{"formula": "Pd6InSb", "sg": "P-6m2", "xc": "LDA", "volume of the conventional unit cell [Å³]": 123.1, "number of formula units Z": 1}
{"formula": "S3 Te1 V1 Zr1", "sg": "P3m1", "xc": "rVV10", "volume of the conventional unit cell [Å³]": 135.7, "number of formula units Z": 1}
{"formula": "chalcopyrite CdGeP2", "sg": "I-42d", "xc": "r²SCAN", "volume of the conventional unit cell [Å³]": 359.5, "number of formula units Z": 4, "volume per atom [Å³]": 22.47}
{"formula": "Cl4 Ta1", "sg": "C2/m", "xc": "B3LYP", "volume of the conventional unit cell (Z = 4) [Å³]": 1258}
{"formula": "B3 Ti1", "sg": "C2/m", "xc": "r²SCAN", "volume of the conventional unit cell [Å³]": 135.9, "number of atoms in the cell": 16, "volume per atom [Å³]": 8.493}
{"formula": "Ta2Pd", "sg": "I4/mmm", "xc": "HSE12s", "volume of the conventional unit cell (6 atoms) [Å³]": 100.5}
{"formula": "Al2 As2 In3 N3", "sg": "R3m", "xc": "BLYP", "volume of the conventional unit cell (hexagonal axes, 30 atoms) [Å³]": 582.2}
{"formula": "Fe1 Os5 Zr3", "sg": "R-3m", "xc": "GGA-PBE", "volume of the conventional unit cell (hexagonal axes, Z = 6) [Å³]": 893.7, "volume per atom [Å³]": 16.55}